Simulation summary

Compound  Symmetry  Method  Remark  Result
tetragonal RuAuAl2  P4/mmm  r2SCAN  -  incompressibility 185 GPa
monoclinic Ta2Nb2C3  C2/m  Eliashberg theory (on r2SCAN's linear response, with PBEsol's spin-orbit correction)  -  linear specific heat coefficient γel (r2SCAN, incl. any SOC correction) 8.37 mJ/(mol K²); anisotropic Eliashberg Tc (r2SCAN, with any spin-orbit correction) 0.9 K; total EPC strength 0.43; Tc (isotropic Migdal–Eliashberg) 0.8 K; clean-limit λL (r2SCAN, SOC-corrected where applicable) 56 nm; ξ0 (clean limit, r2SCAN + any SOC correction) 626 nm
triclinic MgCu4Te2Se3  P1  r2SCAN  doubtful: it includes the strain energy of another functional's geometry  heat of formation -0.3 eV atom⁻¹
monoclinic Pb6As2PI3  C2/m  r2SCAN+rVV10  -  Pb 6s orbital occupancy per atom 1.9; EF-referenced center of mass of the occupied Pb 6s partial DOS -8.28 eV; Pb 6p orbital occupancy per atom 1.7; As 4s orbital occupancy per atom 1.6; EF-referenced center of mass of the occupied As 4s partial DOS -10.81 eV; As 4p orbital occupancy per atom 3.8